Calculated properties

monoclinic In2Al2NP3 (Cm, #8)
functional: vdW-DF-cx
remark: doubtful: it includes the strain energy of another functional's geometry
formation energy per atom: -0.35 eV/atom

Ba2Ag2NiO2Se2 (I4/mmm)
functional: r²SCAN
calculated E_g: 0.53 eV